monoclinic bismuth copper oxide BiCuO2 (P21/m, monoclinic), CB electrons
functional: r2SCAN + SOC
remark: The undoped crystal's own electrons and holes change the coefficient by 10 μV/K or more up to 10¹⁸ per cm³ at 900 K, and the second set's often at heavier doping and lower temperature too. Those values hang on the gap, and on giving electrons and holes the same relaxation time. r2SCAN usually makes a gap too narrow. HSE06 gives these bands a gap of 1.75 eV
highest power factor over relaxation time (with a coefficient of at least 100 microvolt per K, 300 K): 2.9 ×10¹⁰ W/(m K² s)
highest power factor over relaxation time (with a coefficient of at least 100 microvolt per K, 600 K): 8.2 ×10¹⁰ W/(m K² s)
highest power factor over relaxation time (with a coefficient of at least 100 microvolt per K, 900 K): 25 ×10¹⁰ W/(m K² s)

RbMnVO4 (P63)
functional: r2SCAN+U
formation energy: -2.34 eV/atom

tetragonal hafnium niobium telluride HfNb2Te2 (I4/mmm, tetragonal)
functional: r2SCAN+rVV10
layer strain when freed: 0.0 %
layer spacing in the crystal: 9.16 Å
shortest contact between layers: 4.00 Å

monoclinic intermetallic IrPtBi6 (C2/m, monoclinic)
functional: r2SCAN+rVV10
states at the Fermi level per eV per atom of its element (Ir 5d): 0.79
states at the Fermi level per eV per atom of its element (Pt 5d): 0.49
states at the Fermi level per eV per atom of its element (Bi 6s): 0.098
states at the Fermi level per eV per atom of its element (Bi 6p): 0.41

orthorhombic hafnium manganese silicide HfMnSi (Pnma, orthorhombic)
functional: r²SCAN
electrons per atom (filled shells, Hf 5d): 3.3
band centre from the Fermi level (filled shells, Hf 5d): -2.49 eV
electrons per atom (filled shells, Mn 3d): 5.7
band centre from the Fermi level (filled shells, Mn 3d): -2.79 eV
electrons per atom (filled shells, Si 3p): 3.2
band centre from the Fermi level (filled shells, Si 3p): -3.51 eV

ScNiSn2 (Cmcm)
functional: r²SCAN
states at the Fermi level: 0.42 per eV per atom

monoclinic intermetallic Sc2Ni2Zn (C2/c, monoclinic)
functional: r²SCAN
nearest neighbours (Ni–Ni): 2.31 Å
nearest neighbours (Ni–Zn): 2.45 Å
nearest neighbours (Sc–Ni): 2.63 Å

K4RuO4 (I4/m)
functional: HSE06
theoretical least direct gap: 2.21 eV

tetragonal intermetallic VMnGa5 (P4/mbm, tetragonal), double counting: fixed, bands: pbesol, kelvin: 600
functional: PBEsol+DMFT at 600 K with a fixed double counting
magnetic ions' share of the states at the poorer edge of the gap by DMFT, taken as 0 if there is no gap or a wide band sets it: 0.00 %
mean lasting moment of the Mn atoms by DMFT: 2.43 μB

orthorhombic ordered Ga0.5Al0.5BN2 (Amm2, orthorhombic), (001) biaxial strain, ε = -1.6%
functional: r²SCAN
theoretical band gap: 3.49 eV

SrZn2As2 (10-11) (P-3m1)/CsPbBr3 (010) (Pnma) junction
functional: r2SCAN+rVV10
work of separation: 0.551 J/m²
shortest distance across: 2.69 Å
interface dipole: -0.957 eV

hexagonal Sc4C2SbP (P-6m2, hexagonal)
functional: HISS
volume: 16.8 Å³/atom